DFT results

Sn2Pb3STe4 in Imm2; DFT (PBEsol); volume of the unit cell 623.1 Å³; number of atoms in the cell 20; volume per atom 31.15 Å³
B2 MnPd in Pm-3m; HSE06 hybrid DFT (remark: not the ground state); cell volume 31.29 Å³; number of atoms in the cell 2
rock-salt CaTe in Fm-3m; DFT (PBE); unit-cell volume 261.5 Å³; number of formula units Z 4
trigonal H3TeY2 in P-3m1, no. 164; r2SCAN meta-GGA; cell volume 92.28 Å³; number of formula units Z 1